{"formula": "La2MnPd3Sn4 intermetallic", "sg": "P-4m2", "xc": "DFT-r2SCAN", "cell volume (10 atoms) [Å³]": 229.8}
{"formula": "AuGaTe (gold gallium telluride)", "sg": "P-3m1", "xc": "DFT-r2SCAN", "unit-cell volume (Z = 2) [Å³]": 178.9}
{"formula": "Y3Pd9B2 (yttrium palladium boride)", "sg": "P4/mmm", "xc": "DFT-r2SCAN", "unit cell volume [Å³]": 225.5, "number of formula units Z": 1}
{"formula": "delafossite copper aluminum oxide", "sg": "R-3m", "xc": "AM05", "volume of the unit cell (hexagonal axes, Z = 3) [Å³]": 119.3}
{"formula": "Cu3VS2Te2", "sg": "Cmm2", "xc": "DFT-r2SCAN", "unit cell volume [Å³]": 359.4, "number of formula units Z": 2, "volume per atom [Å³]": 22.47}
{"formula": "Rb2LiVS4", "sg": "Fddd", "xc": "DFT-PBE", "unit-cell volume (64 atoms) [Å³]": 1875}
{"formula": "ZnCo2S4 (zinc cobalt sulfide)", "sg": "Fd-3m", "xc": "DFT-r2SCAN", "unit-cell volume [Å³]": 879.8, "number of atoms in the cell": 56}
{"formula": "MgZn5Ge3O12", "sg": "P1", "xc": "DFT-PBEsol", "cell volume (42 atoms) [Å³]": 559.3}